Task: estimate the r2SCAN result for the Co-Cu-Al compound CoCuAl (F-43m, #216).
Answer: cell volume (Z = 4) 170.1 Å³

Task: estimate the PET-OMat-S (machine-learned potential) result for HfZr3O8 (hafnium zirconium oxide) (Amm2, #38).
Answer: unit cell volume 275.5 Å³ and number of formula units Z 2

Task: estimate the r2SCAN result for CoH (Fm-3m).
Answer: cell volume V (8 atoms) 53.60 Å³

Q: What does PBE give for CoCu2Al (P4/mmm)?
A: The cell volume (4 atoms) is 47.86 Å³ and the volume per atom is 11.97 Å³.

Q: What does HSE06 give for Cs2ThF6 (P-31m)?
A: The cell volume is 235.9 Å³ and the number of formula units Z is 1.

Q: What does r²SCAN+U give for K7Ba5Cu7O12 (potassium barium copper oxide) (P-1, #2)?
A: The volume of the conventional unit cell (Z = 2) is 1221 Å³ and the volume per atom is 19.70 Å³.

Q: What does r2SCAN give for yttrium monoaluminate (R-3c, #167)?
A: The volume of the unit cell (hexagonal axes) is 302.8 Å³, the number of atoms in the cell is 30 and the volume per atom is 10.09 Å³.

Q: What does PET-OMAD-S (machine-learned potential) give for La2Zn4Ge2CN (C2/m)?
A: The cell volume is 336.6 Å³ and the number of formula units Z is 2.

Task: estimate the r²SCAN+rVV10 result for KNi2AlO6 (potassium nickel aluminum oxide) (P1, #1).
Answer: conventional cell volume 127.1 Å³ and number of formula units Z 1

Q: What does PBE give for B20 manganese silicide?
A: The volume of the unit cell (8 atoms) is 92.86 Å³ and the volume per atom is 11.61 Å³.

Task: estimate the PBEsol result for TiSi3O8 (P-4m2, #115).
Answer: volume of the unit cell (12 atoms) 224.7 Å³

Q: What does r2SCAN give for Al3As2Sb (P63mc, #186)?
A: The cell volume (Z = 2) is 299.8 Å³.

Q: What does r²SCAN+rVV10 give for KGaGeS4 (P21, #4)?
A: The cell volume V (28 atoms) is 722.4 Å³.

Task: estimate the r2SCAN result for δ-YPS (Pnma, #62).
Answer: unit cell volume (Z = 4) 561.4 Å³ and volume per atom 12.76 Å³

Task: estimate the r2SCAN result for the Ti-Ni-Zn compound Ti2NiZn (P4/mmm, #123).
Answer: cell volume V (4 atoms) 57.84 Å³

Q: What does HSE06 give for dicopper tin trisulfide (Imm2, #44)?
A: The unit cell volume is 244.2 Å³, the number of formula units Z is 2 and the volume per atom is 20.35 Å³.